Computed values

* triclinic CuC₁₀N₂H₆I₄Cl₂ [P-1]: r2SCAN+rVV10 pressure coefficient of the band gap dE_g/dP 2.8 meV/GPa, calculated derivative of the band gap with respect to ln V -0.03 eV, calculated slope of the minimum direct gap vs. ln(V/V_0) 1.78 eV, bulk modulus of elasticity 9.9 GPa